Calculated properties

1. CdHgS₂ (#115): DFT (PBE) formation energy referenced to the F4̄3m phases of HgS and CdS 4.008 meV atom⁻¹